DFT results

At the DFT-r2SCAN level, Co1 In4 Rh1 Sr2 (space group Amm2) shows a resistivity times mean free path along worst axis of 26.2 ×10⁻¹⁶ Ω m² and a spin polarisation of current of 15 %.
According to DFT-r2SCAN, Mg1 N1 Sc1 Y2 (space group P4/mmm) has a resistivity times mean free path along worst axis of 26.4 ×10⁻¹⁶ Ω m².
At the r2SCAN+rVV10 level, Bi4 Ca1 Y3 (space group P2/c) shows a resistivity times mean free path along worst axis of 54.5 ×10⁻¹⁶ Ω m².
At the DFT-r2SCAN level, Cu1 Ni1 Pd2 (space group P4/mmm) shows a resistivity times mean free path along worst axis of 8.37 ×10⁻¹⁶ Ω m² and a spin polarisation of current of 27 %.
According to DFT-r2SCAN, Ca4 Pd5 Y1 (space group P4/mmm) has a resistivity times mean free path along worst axis of 20.0 ×10⁻¹⁶ Ω m².
At the DFT-r2SCAN level, Mn1 Si1 Y2 (space group Amm2) shows a resistivity times mean free path along worst axis of 67.6 ×10⁻¹⁶ Ω m² and a spin polarisation of current of -20 %.
According to DFT-r2SCAN, Ag1 Au1 Pd1 Sc1 (space group I-4m2) has a resistivity times mean free path along worst axis of 17.2 ×10⁻¹⁶ Ω m².
According to DFT-r2SCAN, La4 N1 S3 (space group Cmmm) has a resistivity times mean free path along worst axis of 26.3 ×10⁻¹⁶ Ω m².
According to DFT-r2SCAN, As1 Mn1 V1 (space group Pnma) has a resistivity times mean free path along worst axis of 92.7 ×10⁻¹⁶ Ω m² and a spin polarisation of current of -48 %.
At the DFT-r2SCAN level, Fe2 Ni1 Y1 (space group R-3m) shows a resistivity times mean free path along worst axis of 17.9 ×10⁻¹⁶ Ω m² and a spin polarisation of current of 58 %.
At the DFT-r2SCAN level, Au2 Ga3 Hf2 Ir1 Zr1 (space group Amm2) shows a resistivity times mean free path along worst axis of 63.4 ×10⁻¹⁶ Ω m².
At the DFT-r2SCAN level, Cu5 Pt3 (space group Cmmm) shows a resistivity times mean free path along worst axis of 11.2 ×10⁻¹⁶ Ω m².